First-principles data

niobium carbide Nb2C3 in Cmcm, No. 63, in the unit cell of Nb2B3; r2SCAN; mean nearest-neighbour distance: 1.841 Å; C-site bond distance averaged over the first neighbor shell: 1.900 Å
Ruddlesden–Popper Sr3V2O7, uniaxial ε_[100] = +3.6%, ε⊥ = 0; r2SCAN; mean nearest-neighbour distance: 2.105 Å; shortest Sr–neighbor distance in the first coordination shell: 2.535 Å; longest Sr bond length in the first coordination shell: 2.778 Å
intermetallic CdBi2 in P-3m1, No. 164; PBEsol (remark: doubtful); mean nearest-neighbour distance: 3.072 Å
potassium lead tantalum oxide KPbTa2O6 in Fm-3m, No. 225, uniaxial ε_[110] = +2%, ε⊥ = 0; r2SCAN; mean nearest-neighbour distance: 2.187 Å; shortest Pb–neighbor distance in the first coordination shell: 2.846 Å; longest Pb bond length in the first coordination shell: 2.903 Å
Ga5AlN3As3 in P3m1, +2.4% biaxial strain in the (0001) plane, other dimensions held; r2SCAN; mean nearest-neighbour distance: 2.117 Å; shortest N–neighbor distance in the first coordination shell: 1.966 Å; longest N bond length in the first coordination shell: 2.175 Å